When LaPdCuSi₂ in I4̄m2 is calculated with r2SCAN, for the best-conducting or the mean polarisation (remark: above a zero of ε1 at 2.33 eV that is too damped to count), the energy of the lowest plasmon for the best-conducting or the mean polarisation is 14.34 eV.
When an InGaSb (In content 18.75%)/Al₀.₈₇₅Ga₀.₁₂₅As₀.₀₆₂₅Sb₀.₉₃₇₅ heterostructure, strained to GaSb (001) is calculated with HSE06 + spin-orbit coupling, the electron barrier from the first layer into the second is 0.527 eV, the hole barrier from the first layer into the second is 0.491 eV, the computed first layer's gap is 0.425 eV and the computed second layer's gap is 1.44 eV.
When tungsten disilicide in Fddd is calculated with r²SCAN, the net magnetic moment is 0.00 μB per atom.
We ran PET-OMat-S (machine-learned potential) on ZrZnIn₂ in P4/mmm (remark: without LO-TO splitting) and found that its highest zone-center phonon frequency is 190 cm⁻¹.
We ran r2SCAN + spin-orbit coupling on PdSiSe₃ in C2/m (remark: The undoped crystal's own electrons and holes change the coefficient by 10 μV/K or more up to 10¹⁸ per cm³ at 900 K, and the second set's often at heavier doping and lower temperature too. Those values hang on the gap, and on giving electrons and holes the same relaxation time. r2SCAN usually makes a gap too narrow) and found that its undoped conductivity over relaxation time (600 K) is 0.00016 ×10¹⁸ per Ω m s and its undoped conductivity over relaxation time (900 K) is 0.012 ×10¹⁸ per Ω m s.
When LiSmP₄O₁₂ in C2/c is calculated with r²SCAN, the highest polar longitudinal frequency is 1336 cm-1.
When WSe₆ICl₆ in P1̄ is calculated with r2SCAN+U+rVV10, the effective density of valence states at 300 K is 1.6e+20 per cm³, the distance to the next valence band of its spin is 0.14 eV and the distance to the valence top of the other spin is 0.06 eV.
We ran MS-B86bl on BaZnCd6 in P4/mmm (+1% biaxial strain in the (110) plane) and found that its density of states within about 0.2 eV of the Fermi level is 0.466 states/eV per atom.
When Pd₃Se in Immm is calculated with r²SCAN, the interband ε2 (3 eV) is 13 and the interband ε2 (5 eV) is 6.5.
When the (1-12) surface of BaSrLaBiO6 in P-1 (ending in O over 2 O and O) is calculated with r²SCAN, the outer atoms move out from slab middle (O) is -0.58 Å.
We ran r2SCAN+U on Ra₃MnSn₂O₉ in P3̄m1 and found that its net magnetic moment is 0.00 μB per atom.
We ran r2SCAN+U on Mn₂O(PO₄) in Pnma and found that its bulk over shear modulus is 2.82, its longitudinal sound speed is 6.46 km/s, its transverse sound speed is 3.17 km/s, its mean sound speed is 3.56 km/s, its Debye temperature is 465 K and its minimum lattice thermal conductivity is 1.4 W/(m K).
When SnCdSe2 in P63mc is calculated with rev-vdW-DF2, the lowest optical phonon at the zone centre (negative if imaginary) is 16.40 cm⁻¹.
We ran r2SCAN + spin-orbit coupling on electrons in indium(III) telluride in Cc (remark: The undoped crystal's own electrons and holes change the coefficient by 10 μV/K or more up to 10¹⁸ per cm³ at 900 K, and the second set's often at heavier doping and lower temperature too. Those values hang on the gap, and on giving electrons and holes the same relaxation time. r2SCAN usually makes a gap too narrow. HSE06 gives these bands a gap of 1.03 eV) and found that its highest power factor over relaxation time (300 K) is 16 ×10¹⁰ W/(m K² s), its highest power factor over relaxation time (600 K) is 39 ×10¹⁰ W/(m K² s) and its highest power factor over relaxation time (900 K) is 59 ×10¹⁰ W/(m K² s).
When MgTiN2 in Pnma is calculated with r2SCAN + spin-orbit coupling (remark: The undoped crystal's own electrons and holes change the coefficient by 10 μV/K or more up to 10¹⁸ per cm³ at 900 K, and the second set's often at heavier doping and lower temperature too. Those values hang on the gap, and on giving electrons and holes the same relaxation time. r2SCAN usually makes a gap too narrow. HSE06 gives these bands a gap of 1.65 eV), the undoped Seebeck coefficient (a, 600 K) is 184 μV/K, the undoped Seebeck coefficient (a, 900 K) is 146 μV/K, the undoped Seebeck coefficient (b, 600 K) is 162 μV/K, the undoped Seebeck coefficient (b, 900 K) is 126 μV/K, the undoped Seebeck coefficient (c, 600 K) is 539 μV/K and the undoped Seebeck coefficient (c, 900 K) is 348 μV/K.
When LiCeO2 in P21/c (at 300 K) is calculated with r2SCAN+U, the median free path (heat carriers) is 22 nm, the median speed (heat carriers) is 3.0 km/s and the median lifetime (heat carriers) is 6.9 ps.
We ran r²SCAN on hcp cobalt in P6₃/mmc and found that its mean Bader basin volume (Co) is 10.6 Å³.
We ran r²SCAN on the (Si(Ge)–N(O)) defect complex in rutile germanium dioxide in P4₂/mnm and found that its metastable transition level above valence band (+3/+2) is 0.25 eV, its metastable transition level above valence band (+2/+1) is -0.35 eV and its metastable transition level above valence band (+1/0) is -0.66 eV.
When Ti₅Fe₄Pd in P4/mmm is calculated with r²SCAN, the mean Bader basin volume (Ti) is 10.2 Å³, the mean Bader basin volume (Fe) is 16.8 Å³ and the mean Bader basin volume (Pd) is 20.4 Å³.
We ran r²SCAN on Mg3Pd2AuIn3 in P-62m and found that its interband ε2 (3 eV) is 11 and its interband ε2 (5 eV) is 4.9.
When electrons in Pb₈Zn(BO₃)₆ in R3̄ is calculated with HSE06 + spin-orbit coupling, the Seebeck coefficient at 900 K (doping 1e+18 per cm³) is -740 μV/K, the Seebeck coefficient at 900 K (doping 1e+19 per cm³) is -542 μV/K, the Seebeck coefficient at 900 K (doping 1e+20 per cm³) is -342 μV/K and the Seebeck coefficient at 900 K (doping 1e+21 per cm³) is -137 μV/K.
When MgNiF₅ in C2/c is calculated with HSE06, the computed least direct gap is 3.55 eV.
When La₄SnBiO in Cmcm is calculated with r2SCAN+rVV10, the elastic constant (C44) is 24.7 GPa, the elastic constant (C55) is 29.9 GPa and the elastic constant (C66) is 25.0 GPa.
We ran r²SCAN on the (101̄0) surface of GdAuIn in P6̄2m (Gd termination above Au) and found that its surface energy is 1.29 J/m².
When ScInN2 in Pmma is calculated with PBEsol (remark: doubtful), the static dielectric constant is 26.3.
We ran r2SCAN+rVV10 with HSE06 band edges on the ScVO₄(110) [I4₁/amd]/LuVO₄(110) [I4₁/amd] interface, fit 2 and found that its valence offset (film less substrate) is 0.211 eV and its conduction offset (film less substrate) is -0.0711 eV.
We ran HSE06+D3 on BaCu₂O₄ in I4₁/a and found that its computed band gap is 2.31 eV.
When lanthanum oxynitrate in Pmmn is calculated with r²SCAN, the energy above hull is 40 meV/atom, the cohesive energy is 5.14 eV/atom and the density is 4.65 g/cm³.
When a V(Se) (q = 0) center (3-fold site) in Sb₃Se₄ in R3̄m (49-atom host supercell) is calculated with rVV10, the density of states within about 0.4 eV of the Fermi level is 0.397 states/eV per atom.
When Ho₄RhCd in F4̄3m is calculated with r²SCAN, the shear modulus is 29.2 GPa, the Young's modulus is 76.1 GPa, the Poisson ratio is 0.30, the density is 9.55 g/cm³, the hydrostatic bulk modulus is 64.3 GPa and the universal anisotropy index is 0.02.
When TiMnPt₂ in Pmmm is calculated with r²SCAN, the field gradient Vzz (Ti) is 0.59 ×10²¹ V/m², the field gradient's asymmetry (Ti) is 0.83, the quadrupole coupling size (Ti) is 3.50 MHz, the highest NQR line (Ti) is 0.694 MHz, the field gradient Vzz (Mn) is -1.42 ×10²¹ V/m² and the field gradient's asymmetry (Mn) is 0.58.
Experimentally, CaSiO3 (P-1) has a density of 2.915 g/cm³ (wollastonite, triclinic). We ran r²SCAN on calcium metasilicate-walstromite and found that its energy above hull is 14 meV/atom, its cohesive energy is 6.32 eV/atom and its density is 3.08 g/cm³.